Simulation summary

MACE-MPA-0+D3(BJ) (machine-learned potential) gives As6Ga5In3P2 [R3m] a cell volume V (hexagonal axes) of 1168 Å³ and a number of formula units Z of 3. PET-OMat-S (machine-learned potential) gives Ir2Sc3Sn3 [P-62m] a cell volume V of 162.1 Å³, a number of atoms in the cell of 8 and a volume per atom of 20.26 Å³. vdW-DF-cx gives Ag2IrCuAl2 [F222] a cell volume V of 387.2 Å³, a number of atoms in the cell of 24 and a volume per atom of 16.14 Å³. r²SCAN+U gives Ba2MnO3 [P-1] a cell volume V of 215.6 Å³ and a number of atoms in the cell of 12. PET-OMat-S (machine-learned potential) gives CuFeGa2Ir2Ti2 [I-4] a cell volume V of 443.0 Å³ and a number of atoms in the cell of 32. PET-OMAD-S+D3(BJ) (machine-learned potential) gives LaO3Y [P3m1] a cell volume V (Z = 1) of 72.56 Å³. CHGNet 0.3.0 (machine-learned potential) predicts that F4MgSr [Cmc2_1] has a cell volume V (24 atoms) of 334.4 Å³. PBEsol predicts that Au3InSb2 [I4/mmm] has a cell volume V of 270.2 Å³ and a number of atoms in the cell of 12. r2SCAN predicts that Ge2InLiO6 [C2/c] has a cell volume V (40 atoms) of 484.0 Å³. rSCAN gives rock-salt GeC [Fm-3m] a cell volume V of 81.29 Å³ and a number of atoms in the cell of 8. r2SCAN predicts that Ba2InP2 [Cmc2_1] has a cell volume V (20 atoms) of 648.4 Å³. SevenNet-0 (machine-learned potential) gives hexagonal La2O3 [P-3m1] a cell volume V (Z = 1) of 83.08 Å³ and a volume per atom of 16.62 Å³. r²SCAN+U gives CrO5Ti2 [P2/m] a cell volume V of 171.4 Å³ and a number of formula units Z of 2. LAK predicts that NaCl-type TeYb has a cell volume V (Z = 4) of 259.7 Å³ and a volume per atom of 32.46 Å³. r2SCAN predicts that Al5Ru6W [Cmmm] has a cell volume V (24 atoms) of 325.0 Å³. PBE predicts that Na2ZnSi5 [I-42d] has a cell volume V of 616.6 Å³ and a number of atoms in the cell of 32. r²SCAN+rVV10 predicts that In2GeSe [I-42d] has a cell volume V of 467.5 Å³, a number of formula units Z of 4 and a volume per atom of 29.22 Å³. SevenNet-l3i5 (machine-learned potential) predicts that C3Ge2Si4Sn [R3m] (remark: doubtful: it relaxed to a cell whose proportions differ from the given one's by over 8%) has a cell volume V (hexagonal axes) of 464.8 Å³, a number of formula units Z of 3 and a volume per atom of 15.49 Å³. MACE-MPA-0 (machine-learned potential) gives Cr [Im-3m] a cell volume V of 23.52 Å³ and a number of atoms in the cell of 2. PBEsol predicts that Hg3MgTe4 [P-43m] has a cell volume V of 273.6 Å³, a number of formula units Z of 1 and a volume per atom of 34.20 Å³. r2SCAN predicts that GaGeIr2Sr2 [P4mm] has a cell volume V of 139.9 Å³ and a number of atoms in the cell of 6. r2SCAN predicts that matsubaraite (O22Si4Sr4Ti5) [C2/m] has a cell volume V (70 atoms) of 851.2 Å³. r²SCAN+rVV10 gives Sc2ZrNiCu2Al3 [Amm2] a cell volume V of 290.2 Å³ and a number of formula units Z of 2. vdW-DF-cx gives benitoite (BaO9Si3Ti) a cell volume V of 376.0 Å³ and a number of formula units Z of 2. r2SCAN gives O5RhTiY [P2_1] a cell volume V of 184.8 Å³ and a number of atoms in the cell of 16. r2SCAN gives IrPt2Ti [P4/nmm] a cell volume V of 119.0 Å³ and a number of atoms in the cell of 8. r2SCAN predicts that MoSiZr [Pnma] has a cell volume V (Z = 4) of 202.5 Å³ and a volume per atom of 16.87 Å³. r2SCAN predicts that CuGaO [P-3] has a cell volume V of 794.2 Å³ and a number of formula units Z of 24. PBEsol predicts that HfZrTiN3 [P-6m2] has a cell volume V of 130.3 Å³ and a number of atoms in the cell of 12. PET-OMAD-S (machine-learned potential) gives MgYZn [P-62m] a cell volume V (9 atoms) of 206.1 Å³. r2SCAN predicts that Ba2Pd6SiZn [R-3m] has a cell volume V (hexagonal axes) of 635.7 Å³ and a number of atoms in the cell of 30. GFN1-xTB (tight binding) gives ordered Sn0.875Ge0.125 [P-43m] a cell volume V (8 atoms) of 261.3 Å³ and a volume per atom of 32.66 Å³.